When orthorhombic Nb3B4 in Immm (-2.4% biaxial strain in the (100) plane) is calculated with HSE06, the lowest zone-center optical phonon frequency (negative if imaginary) is 204.4 cm^-1. We ran MACE-MPA-0 (machine-learned potential) on tetragonal Nb4Mn2Ir4NiPtAl4 in I-42m and found that its lowest zone-center optical phonon frequency (negative if imaginary) is 38.87 cm^-1. We ran r2SCAN on triclinic ZnIn2S2Se2 in P1 (at 4 GPa) and found that its lowest zone-center optical phonon frequency (negative if imaginary) is 72.92 cm^-1. We ran PET-MAD-S 1.6 (machine-learned potential) on orthorhombic CdZn2S2Te in Imm2 and found that its lowest zone-center optical phonon frequency (negative if imaginary) is 46.16 cm^-1, its mean κ_lat (T = 300 K) is 6.328 W m-1 K-1 and its κl,avg (300 K, no isotope scattering) is 6.530 W m-1 K-1. We ran BEEF-vdW on hexagonal chromium dinitride in P-6m2 and found that its lowest zone-center optical phonon frequency (negative if imaginary) is 599.6 cm^-1. When rhombohedral fluorine in R-3m is calculated with vdW-DF-cx, the lowest zone-center optical phonon frequency (negative if imaginary) is 39.70 cm^-1. When TiAgB in Cmcm (-2.4% biaxial strain in the (100) plane) is calculated with PBEsol, the lowest zone-center optical phonon frequency (negative if imaginary) is 157.6 cm^-1. When orthorhombic Sr2NiP in Amm2 is calculated with PBEsol, the lowest zone-center optical phonon frequency (negative if imaginary) is 86.86 cm^-1, the λe-ph is 0.658 and the electron mean free path at room temperature is 2.421 nm. When Cs2PdBr3Cl in Amm2 is calculated with AM05, the lowest zone-center optical phonon frequency (negative if imaginary) is 49.47 cm^-1. We ran r2SCAN on RuAgZnSn in F-43m (on the lattice of RuRhZnSn) (remark: doubtful: differences from other cells or methods may come from unequal k-meshes, smearings or other settings) and found that its lowest zone-center optical phonon frequency (negative if imaginary) is 147.1 cm^-1. We ran MACE-MPA-0 (machine-learned potential) on B2Sc3N5 in R3m and found that its lowest zone-center optical phonon frequency (negative if imaginary) is -213.8 cm^-1. We ran r2SCAN on RbLiWO4 in I-4 and found that its lowest zone-center optical phonon frequency (negative if imaginary) is 74.51 cm^-1. We ran SevenNet-0+D3(BJ) (machine-learned potential) on monoclinic magnesium metasilicate in P2_1/m and found that its lowest zone-center optical phonon frequency (negative if imaginary) is 103.1 cm^-1. When LaRh2Zn3 in P6/mmm (+1% uniaxial strain along [1-100]) is calculated with r2SCAN, the lowest zone-center optical phonon frequency (negative if imaginary) is 85.02 cm^-1. When orthorhombic FrCuS in Cmcm is calculated with r2SCAN, the lowest zone-center optical phonon frequency (negative if imaginary) is 26.25 cm^-1, the one-third of the trace of the high-frequency dielectric tensor is 3.988 and the n∞ (orientational average) is 1.997. When tetragonal TaHfWMo in P4mm is calculated with PBEsol, the lowest zone-center optical phonon frequency (negative if imaginary) is 100.2 cm^-1, the phonon-limited basal-plane resistivity at room temperature is 13.10 uOhm cm, the c-axis electron-phonon resistivity at room temperature is 14.24 uOhm cm, the λe-ph is 0.719 and the electron mean free path at room temperature is 4.702 nm. We ran r2SCAN on rhombohedral Pd3O8 in R-3 and found that its lowest zone-center optical phonon frequency (negative if imaginary) is 135.8 cm^-1. We ran PET-OMat-S (machine-learned potential) on rhombohedral Zn2RuGa3 in R-3m and found that its lowest zone-center optical phonon frequency (negative if imaginary) is -80.71 cm^-1. We ran PET-MAD-S 1.6 (machine-learned potential) on Ga2Se2Te in I41md and found that its lowest zone-center optical phonon frequency (negative if imaginary) is 49.55 cm^-1. We ran PET-OMat-S (machine-learned potential) on Ti3NbC2N2 in Pmm2 and found that its lowest zone-center optical phonon frequency (negative if imaginary) is 34.79 cm^-1. We ran PBEsol on tetragonal ordered Cs0.5Rb0.5CaP in P4mm and found that its lowest zone-center optical phonon frequency (negative if imaginary) is 50.92 cm^-1, its one-third of the trace of the high-frequency dielectric tensor is 5.843 and its n∞ (orientational average) is 2.417. We ran r2SCAN on c-boron phosphide (-1.2% uniaxial strain along [001]) and found that its lowest zone-center optical phonon frequency (negative if imaginary) is 825.9 cm^-1, its mean κ_lat (T = 300 K) is 490.8 W m-1 K-1, its lattice thermal conductivity perpendicular to the c axis at room temperature is 492.9 W m-1 K-1, its κL,c(300 K) is 486.5 W m-1 K-1 and its κl,avg (300 K, no isotope scattering) is 546.9 W m-1 K-1. In experiments on unstrained BP (F-43m), the thermal conductivity is 540 W/(m K). In experiments on unstrained BP (cubic, F-43m), the thermal conductivity is 500 W/(m K) (298 K). In experiments on unstrained BP (zincblende, F-43m), the thermal conductivity is 4.6 W/(cm K). When tetragonal ordered In0.8Al0.2P0.6Sb0.4 in I-4m2 is calculated with vdW-DF2, the lowest zone-center optical phonon frequency (negative if imaginary) is 34.02 cm^-1. When rhombohedral ordered PbZr0.5Hf0.5O3 in R3m is calculated with PBEsol, the lowest zone-center optical phonon frequency (negative if imaginary) is -78.61 cm^-1. When In2Al2PAs3 in R3m (+3.38% shear strain between [1-100] and [11-20]) is calculated with r2SCAN, the lowest zone-center optical phonon frequency (negative if imaginary) is 44.37 cm^-1. When NaPbIrH6 in P3m1 is calculated with r2SCAN, the lowest zone-center optical phonon frequency (negative if imaginary) is 57.22 cm^-1, the one-third of the trace of the high-frequency dielectric tensor is 5.380, the n∞ (orientational average) is 2.319 and the refractive index difference ne − no is -0.328. We ran PET-MAD-S 1.6 (machine-learned potential) on Y3InS in Pm-3m and found that its lowest zone-center optical phonon frequency (negative if imaginary) is 74.26 cm^-1. We ran PBEsol on tetragonal ordered CuSn0.5Si0.5S2 in I-42m (on the lattice of Cu2CoSiS4) and found that its lowest zone-center optical phonon frequency (negative if imaginary) is -105.0 cm^-1. We ran PBEsol on trigonal ZrNb3C2P2 in P3m1 (on the lattice of TiNb3C2P2) and found that its lowest zone-center optical phonon frequency (negative if imaginary) is 138.5 cm^-1. We ran EAM (force field) on monoclinic AuAg2 in C2/m (-2.25% biaxial strain in the (001) plane, other dimensions held) and found that its lowest zone-center optical phonon frequency (negative if imaginary) is 66.58 cm^-1. When tetragonal Sc4Zr in I4/m is calculated with PBEsol, the lowest zone-center optical phonon frequency (negative if imaginary) is 121.2 cm^-1, the phonon-limited basal-plane resistivity at room temperature is 70.34 uOhm cm, the c-axis electron-phonon resistivity at room temperature is 67.41 uOhm cm, the λe-ph is 0.540 and the electron mean free path at room temperature is 2.323 nm. We ran HSE06 on rhombohedral PdPbF6 in R-3 (remark: doubtful: it relaxed to a cell whose proportions differ from the given one's by over 8%) and found that its lowest zone-center optical phonon frequency (negative if imaginary) is 60.78 cm^-1.